Calculations on Sr2CaSnO (P4/mmm) with r2SCAN+rVV10 yield a formation energy of -1.75 eV per atom.